Calculated properties

Formula	Symmetry	Method	Result
SnGe7Te8	R3m	r²SCAN+rVV10	percent change in lattice parameter a per 1% change in volume 0.17; percent expansion of the c axis for 1% volume expansion 0.67
TeSe2	R-3m	r²SCAN+rVV10	percent change in lattice parameter a per 1% change in volume 0.19; percent expansion of the c axis for 1% volume expansion 0.62
ordered Ba0.2Sr0.8O	C2/m	r²SCAN	percent change in lattice parameter a per 1% change in volume 0.32; axial strain ε_b (%) at a volume strain of 1% 0.34; percent expansion of the c axis for 1% volume expansion 0.33
orthorhombic perovskite InYO3	-	r²SCAN	percent change in lattice parameter a per 1% change in volume 0.13; axial strain ε_b (%) at a volume strain of 1% 0.61; percent expansion of the c axis for 1% volume expansion 0.27
SnRhPr	P-62m	r²SCAN	percent change in lattice parameter a per 1% change in volume 0.36; percent expansion of the c axis for 1% volume expansion 0.28
Ba2TiO4	P21/c	r²SCAN	percent change in lattice parameter a per 1% change in volume 0.41; axial strain ε_b (%) at a volume strain of 1% 0.26; percent expansion of the c axis for 1% volume expansion 0.31
CaIrSn2	Cmcm	r²SCAN	percent change in lattice parameter a per 1% change in volume 0.17; axial strain ε_b (%) at a volume strain of 1% 0.43; percent expansion of the c axis for 1% volume expansion 0.41
ZnO	R3m	r²SCAN	percent change in lattice parameter a per 1% change in volume 0.33; percent expansion of the c axis for 1% volume expansion 0.33
Fe3Zr2Si	P63/mmc	r²SCAN	percent change in lattice parameter a per 1% change in volume 0.31; percent expansion of the c axis for 1% volume expansion 0.38
Ag7Zr6F31	R-3	r²SCAN	percent change in lattice parameter a per 1% change in volume 0.26; percent expansion of the c axis for 1% volume expansion 0.48
AsTeSe	C2/m	r²SCAN+rVV10	percent change in lattice parameter a per 1% change in volume 0.61; axial strain ε_b (%) at a volume strain of 1% 0.17; percent expansion of the c axis for 1% volume expansion 0.43
Ti2GeC MAX phase	-	r²SCAN	percent change in lattice parameter a per 1% change in volume 0.35; percent expansion of the c axis for 1% volume expansion 0.31
ReGd2O5	P4/n	r²SCAN	percent change in lattice parameter a per 1% change in volume 0.25; percent expansion of the c axis for 1% volume expansion 0.49
CrGa2S4	P-1	r²SCAN+rVV10	percent change in lattice parameter a per 1% change in volume 0.18; axial strain ε_b (%) at a volume strain of 1% 0.23; percent expansion of the c axis for 1% volume expansion 0.57
Ga2FeZr6	P-62m	r²SCAN	percent change in lattice parameter a per 1% change in volume 0.30; percent expansion of the c axis for 1% volume expansion 0.40
BeMgO2	Pna21	r²SCAN	percent change in lattice parameter a per 1% change in volume 0.38; axial strain ε_b (%) at a volume strain of 1% 0.26; percent expansion of the c axis for 1% volume expansion 0.37
Be2Si2AsP3	C2	r²SCAN	percent change in lattice parameter a per 1% change in volume 0.33; axial strain ε_b (%) at a volume strain of 1% 0.33; percent expansion of the c axis for 1% volume expansion 0.34
ScGa3N4	Cm	r²SCAN	percent change in lattice parameter a per 1% change in volume 0.35; axial strain ε_b (%) at a volume strain of 1% 0.33; percent expansion of the c axis for 1% volume expansion 0.31
SrSi2O5	Cmce	r²SCAN	percent change in lattice parameter a per 1% change in volume 0.19; axial strain ε_b (%) at a volume strain of 1% 0.23; percent expansion of the c axis for 1% volume expansion 0.58
tetragonal Al2S3	-	r²SCAN	percent change in lattice parameter a per 1% change in volume 0.34; percent expansion of the c axis for 1% volume expansion 0.33
NiSc6Te2	P-62m	r²SCAN	percent change in lattice parameter a per 1% change in volume 0.31; percent expansion of the c axis for 1% volume expansion 0.38
AlScCO	R-3m	r²SCAN	percent change in lattice parameter a per 1% change in volume 0.33; percent expansion of the c axis for 1% volume expansion 0.35
FeB	Cmcm	r²SCAN	percent change in lattice parameter a per 1% change in volume 0.37; axial strain ε_b (%) at a volume strain of 1% 0.32; percent expansion of the c axis for 1% volume expansion 0.30
LaCoSi	P4/nmm	r²SCAN+rVV10	percent change in lattice parameter a per 1% change in volume 0.10; percent expansion of the c axis for 1% volume expansion 0.81